| formula | space group | functional | result |
|---|---|---|---|
| trigonal PbFeNpO6 | P-31c | r²SCAN+U | ΔE_hull 126 meV/atom; density 7.41 g/cm3 |
| Na(110)/RuO2(101) interface | - | r²SCAN+rVV10 | work of separation 1.99 J/m2; d_min (film–substrate) 2.21 Å; work function of Na minus that of RuO2 -2.45 eV |